Calculations on SrCa3Si4 (space group Pmm2) with DFT-r2SCAN yield a cell volume of 197.9 Å³ and a number of atoms in the cell of 8. Calculations on Rh6Au2Zn6Te (space group P-4m2) with DFT-r2SCAN yield a cell volume (15 atoms) of 227.2 Å³ and a volume per atom of 15.15 Å³.